Simulation summary

Within r2SCAN+rVV10 with HSE06 band edges, In on As's site in zinc-blende InAs (F-43m) (in the growth that favours it most) is found to have an energy of formation for net charge +2 with the electron chemical potential at the VBM of 1.40 eV, an energy of formation for net charge +1 with the electron chemical potential at the VBM of 1.45 eV, an energy of formation for net charge 0 with the electron chemical potential at the VBM of 1.79 eV, an energy of formation for net charge -1 with the electron chemical potential at the VBM of 2.44 eV and an energy of formation for net charge -2 with the electron chemical potential at the VBM of 3.61 eV. Within DFT-r2SCAN, TlCr$_{2}$V$_{3}$S$_{8}$ (Cm, no. 8) is found to have an occupied V 3d band center relative to the valence band maximum of -2.18 eV, a S 3p PDOS per atom integrated over occupied states of 4.7 and an occupied S 3p band center relative to the valence band maximum of -3.51 eV. Within r2SCAN+rVV10, C$_{12}$H$_{16}$Cd$_{5}$Cl$_{2}$N$_{28}$O$_{2}$ (P$\bar{1}$, no. 2) is found to have a m$_{e}$* at 11° from b of 1.4 m_e and an electron effective mass m* along a direction tilted 23° from the reciprocal axis a* of 2.5 m_e. Within DFT-HSE06, Ni3In2Sn (P6/mmm) is found to have a minimum optical phonon frequency ω$_{min}$ at the Γ point (imaginary modes negative) of 86.23 1/cm. the tetragonal GeO$_{2}$(110)/cubic CdS(110) interface was studied in r2SCAN+rVV10, where its interfacial work of separation equals 0.41 J/m², its smallest cross-interface atomic separation equals 2.36 Å and its interface dipole equals 0.37 eV. HfGeO4 (I41/a) was studied in AMSET (on HSE06's bands), where its electron drift mobility in the photodiode equals 45.0 cm²/(V s) and its photodiode hole mobility μ$_{h}$ equals 8.4 cm²/(V s). Within DFT-r2SCAN, Y$_{4}$MnOSe$_{6}$ (P6$_{3}$mc, no. 186) (300 K) is found to have a lattice thermal conductivity of 0.66 W/(m K), a lattice contribution to thermal conductivity in the isotopically pure limit of 0.66 W/(m K), a lattice thermal conductivity including grain-boundary scattering (100 nm grains) of 0.59 W/(m K), a thermal diffusivity of the lattice of 0.37 mm²/s, a volumetric heat capacity at constant volume of 1.79 MJ/(m³ K) and a specific-heat-weighted anharmonic phonon linewidth in percent of frequency of 6.6. Within PET-OMat-S (machine-learned potential), NbRu$_{5}$Si$_{4}$ (P4/mmm, no. 123) is found to have an enthalpy of formation of -0.56 eV/atom. Within DFT-r2SCAN, Hf$_{2}$Ti$_{3}$Ga$_{4}$ (P2$_{1}$/c, no. 14) is found to have a density of states at the Fermi level with spin-orbit coupling of 0.56 per eV per atom. Within r2SCAN shifted to the HSE06 gap, Eu(SeO3)Cl (Pnma) is found to have a theoretical onset–gap separation (E$_{onset}$ − E$_{gap}$) of 0.01 eV, a direct absorption edge (α = 10 μm⁻¹) of 2.75 eV, a linear absorption coefficient (direct transitions, 589 nm) of 0.00 per μm and a theoretical maximum power conversion efficiency of a 0.5 μm thick solar cell from direct absorption of 8.3 %. LaMoN3 (R3c) was studied in DFT-HSE06, where its enthalpy of formation equals -0.91 eV/atom. The (010) surface of Sc6Ir5Pt (Cmmm) (13.3 Å film) was studied in DFT-HSE06, where its DOS within ~0.2 eV of E$_{F}$ equals 0.509 states/eV per atom.